First-principles data

Calculations on BaORb2Te (space group P212121) with HSE06+D3 yield a conventional cell volume of 624.0 Å³ and a number of formula units Z of 4.
With HSE, we obtain for AuBa4PSSe (space group Pm) a cell volume V of 572.3 Å³, a number of formula units Z of 2 and a volume per atom of 35.77 Å³.
Calculations on GaS (space group Pnnm) with r²SCAN yield a volume of the unit cell of 182.7 Å³ and a number of formula units Z of 4.
With r2SCAN+U+rVV10, we obtain for FeCrO2F2 (space group Pmm2) a volume of the unit cell (Z = 1) of 65.22 Å³ and a volume per atom of 10.87 Å³.